{"compound": "calcium palladium platinum silicide (Ca2PdPt4Si3)", "space_group": "P-4m2", "method": "r²SCAN", "plasma energy ħω_p [eV]": 4.17, "square root of the mean-square Fermi velocity [×10⁵ m/s]": 4.60, "λ × ρ0 [×10⁻¹⁶ Ω m²]": 13.8, "ħω_p,min [eV]": 3.38, "maximum plasma frequency [eV]": 4.52, "ρλ product along the best axis [×10⁻¹⁶ Ω m²]": 11.5}